Simulation summary

* Ir₅PdSc₆ (Cmmm): r2SCAN ΔH_f -1.09 eV/atom